DFT results

Zn3S2Se (space group Imm2); Stillinger-Weber (force field); unit-cell volume (12 atoms): 252.2 Å³
luzonite-type InGa3As4; GGA-PBEsol; unit-cell volume: 192.2 Å³; number of formula units Z: 1
BaPtSb (barium platinum antimonide) (space group Pnma); r²SCAN; unit-cell volume (Z = 4): 317.3 Å³; volume per atom: 26.44 Å³
Ca4Rh intermetallic (space group Pm-3m); r²SCAN; unit-cell volume: 174.7 Å³; number of atoms in the cell: 5
Tl2Cu2SnS4 (space group Ibam); GGA-PBEsol; unit-cell volume: 789.1 Å³; number of formula units Z: 4
Y2In4O9 (yttrium indium oxide) (space group P-3); r²SCAN; unit-cell volume: 400.2 Å³; number of atoms in the cell: 30; volume per atom: 13.34 Å³
Li2CuW2O8 (lithium copper tungsten oxide) (space group P-1); r2SCAN+U; unit-cell volume (Z = 1): 139.1 Å³; volume per atom: 10.70 Å³
rock salt zinc monosulfide; PET-OMAD-S (machine-learned potential); unit-cell volume (Z = 4): 126.4 Å³
cubic boron monoarsenide (space group F-43m); r2SCAN+rVV10; unit-cell volume: 109.2 Å³; number of formula units Z: 4
K4ZnP2 (potassium zinc phosphide) (space group R-3m); LAK; unit-cell volume (hexagonal axes): 715.5 Å³; number of atoms in the cell: 21
C10H8BrP3O2 (space group P21/m); rVV10; unit-cell volume (Z = 2): 647.5 Å³; volume per atom: 13.49 Å³
TiW intermetallic (space group Imma); GGA-PBEsol; unit-cell volume: 126.1 Å³; number of formula units Z: 4
B3Al2As5 (space group C2); GGA-PBE; unit-cell volume (20 atoms): 348.1 Å³
In3GaAl2N6 (indium gallium aluminum nitride) (space group P3m1); PET-OMAD-S (machine-learned potential); unit-cell volume: 157.1 Å³; number of atoms in the cell: 12; volume per atom: 13.10 Å³
SrAg2Sb2 (strontium silver antimonide) (space group I4/mmm); r2SCAN+rVV10; unit-cell volume: 260.7 Å³; number of formula units Z: 2
Ti4AuAg (space group P4/mmm); GGA-PBEsol; unit-cell volume: 99.49 Å³; number of formula units Z: 1
C4H12F4O2S2Sn2 (space group P-1); r2SCAN+D3(BJ); unit-cell volume: 300.5 Å³; number of formula units Z: 1
NiNaNO4 (space group Pnma); PBE+U; unit-cell volume: 362.9 Å³; number of atoms in the cell: 28
RhCuAl4 (space group C2/m); r²SCAN; unit-cell volume: 168.3 Å³; number of formula units Z: 2
Cd3HgSe4 (space group R3m); PET-OMat-S (machine-learned potential); unit-cell volume (hexagonal axes, 24 atoms): 723.0 Å³
Zr2Rh4Ir2B (zirconium rhodium iridium boride) (space group I4/mmm); r²SCAN; unit-cell volume: 259.4 Å³; number of formula units Z: 2; volume per atom: 14.41 Å³
IrCuAl4 intermetallic (space group R-3m); MACE-MPA-0 (machine-learned potential); unit-cell volume (hexagonal axes): 299.5 Å³; number of atoms in the cell: 18; volume per atom: 16.64 Å³
ordered Hf0.25Zr0.75MnSi (space group Pm); r²SCAN; unit-cell volume (12 atoms): 193.0 Å³; volume per atom: 16.08 Å³
YNiP2 (yttrium nickel phosphide) (space group I-4m2); r2SCAN+rVV10; unit-cell volume (Z = 2): 131.4 Å³